Compound, Space group, Functional, Remark, Net magnetic moment [μB/formula unit]
ZnIrF6, P-31c, PBEsol, other calculations of this phase find no net moment, 1.00
BaMn₂P₂, I4/mmm, optB88-vdW, in its own antiferromagnetic order, 0.00
EuLiP₂Pt₂, P-3m1, r²SCAN, -, 0.00
Sb₂Se, P-3m1, r²SCAN+rVV10, -, 0.00
BaLi₄NaSb₃, P4/mmm, r²SCAN+rVV10, -, 0.00
Cl₄S₂Se₈, P1, r²SCAN+rVV10, -, 0.00
AgCo, P-6m2, AM05, another spin order may be lower, 1.65
In₂LuRh₃, P6/mmm, r²SCAN, -, 0.00
Fe₂PtV, P4/mmm, r²SCAN, -, 2.85
FeMgMnV, F-43m, PBEsol+SOC, doubtful; another spin order may be lower, 1.96
AuLi₂N, F-43m, PBEsol, -, 0.00
MgNb2RuSe6, Pmn21, r²SCAN+rVV10, -, 0.00